DFT results

MS0 predicts that half-Heusler MgAuSn in F-43m, no. 216 has an electronic DOS in a window of about ±0.2 eV centered on the Fermi energy of 0.334 states/eV per atom and an average Fermi velocity of 10.35 10⁵ m/s.
r²SCAN with spin–orbit coupling predicts that n-type conduction in NaSrP in P-62m, no. 189 has a Seebeck coefficient (1e+18 cm⁻³ doping, 900 K) of -565 μV/K, a Seebeck coefficient (1e+19 cm⁻³ doping, 900 K) of -369 μV/K, a Seebeck coefficient (1e+20 cm⁻³ doping, 900 K) of -190 μV/K and a Seebeck coefficient (1e+21 cm⁻³ doping, 900 K) of -80 μV/K.
DD-RSH-CAM gives Ga_i in Sc3Ga5O12 in Ia-3d, no. 230 a trap level E_t − E_v (+/3+) of 5.03 eV and a trap depth E_c − E_t (+/3+) of 1.71 eV.
r²SCAN+rVV10 shifted to the HSE06 gap gives K3Bi2PuTe6 in C2/m a refractive index in the long-wavelength limit of 2.71, a high-frequency relative permittivity of 7.34, a refractive index at a wavelength of 589 nm of 2.97, a long-wavelength birefringence of 0.249, a birefringence at 589 nm of 0.360 and a photon energy at which the direct absorption coefficient reaches 1 μm⁻¹ of 2.75 eV.
r²SCAN with HSE06 band edges gives a film of TaN on InGaAs2(110) (remark: this method failed a lab check: a barrier's change between two contacts on one III–V crystal; this method failed a lab check: a barrier's change between two nitrides or other such compounds on Si or Ge) a Schottky barrier Φ_n of 0.0935 eV and a Schottky barrier Φ_p of 0.425 eV.
SevenNet-l3i5 (machine-learned potential) gives Ag3Sn4 in R-3m, no. 166 a shear modulus (VRH average) of 10.30 GPa, a VRH Young's modulus of 29.26 GPa, a Poisson's ratio ν_H in the Hill approximation of 0.420, a longitudinal sound velocity v_l (polycrystalline) of 3.136 km s⁻¹, a shear sound speed (polycrystalline) of 1.163 km s⁻¹ and a Debye temperature from elastic constants of 134.6 K.
rev-vdW-DF2 gives K2WO4 in C2/m a theoretical minimum direct band gap of 4.75 eV.
r²SCAN predicts that Sr2MnPt3Sn4 in P-4m2 has a magnetic moment on the manganese atom of 4.02 μ_B.
r²SCAN gives Sr2Mg2Pd in C2/c, no. 15 a real dielectric function ε_1(633 nm) of -9.6 and an ε_2 at 633 nm of 8.7.
r²SCAN gives SrHg2F8 in I422, no. 97 a ρ_calc of 5.82 g/cm3, a ΔE vs. competing phases of 16 meV per atom and an atomization energy per atom of 2.95 eV atom⁻¹.
r²SCAN predicts that Tl2Mg(SeO3)2 in R-3m, no. 166 has a m_e* in the ab plane of 1.3 mₑ and an electron effective mass along c of 1.2 mₑ.
r²SCAN+U predicts that Rb2NpW3O12 in R-3m, no. 166 has a W 5d orbital occupancy per atom of 2.9, a normalized first moment of the occupied W 5d projected density of states about the VBM of -5.58 eV, an O 2p orbital occupancy per atom of 4.8 and a normalized first moment of the occupied O 2p projected density of states about the VBM of -3.69 eV.
r²SCAN+rVV10 predicts that NiPd2Se6 in C2/m, no. 12 has an interband contribution to ε_2 at 3 eV of 10 and an interband contribution to ε_2 at 5 eV of 4.5.
r²SCAN predicts that PrP3O9·3H2O in P-6, no. 174 has a B/G ratio of 1.95, a longitudinal wave speed c_L of 4.97 km s⁻¹, a v_t of 2.74 km s⁻¹, an average speed of sound of 3.05 km s⁻¹, a T_Debye of 412 K and a κ_ph,min of 1.2 W/(m·K).
r²SCAN+rVV10 gives tin monoxide in Cmce, no. 64 (remark: has imaginary modes) a phonon ω_min (imaginary modes negative) of -197 cm-1, an ω_max of 576 cm-1 and a frequency of the uppermost LO branch as q → 0 of 576 cm-1.
r²SCAN+rVV10 gives ordered PtTe0.5Se1.5 in C2/m, no. 12 an electron effective mass along b of 0.31 mₑ, an effective electron mass at 14° to the c direction of 0.51 mₑ and an electron eff. mass (14° off the (100) normal) of 1.3 mₑ.